Task: estimate the r²SCAN result for ScPt2In (space group P4/mmm).
Answer: cell volume V 70.58 Å³ and number of atoms in the cell 4